Simulation summary

| formula | space group | theory | r²SCAN spin-splitting energy ΔE at the VBM [meV] | Rashba spin-orbit coupling strength at the top of the valence band in r2SCAN [eV Å] | conduction-band-edge spin splitting calculated with r²SCAN [meV] | Rashba parameter at the conduction band minimum (r2SCAN) [eV Å] | valence-band-edge valley splitting calculated with r²SCAN [meV] |
|---|---|---|---|---|---|---|---|
| Mg2PoI2 | #166 | r²SCAN with spin-orbit coupling | 0.000 | 0.00 | 0.000 | 0.00 | 0.000 |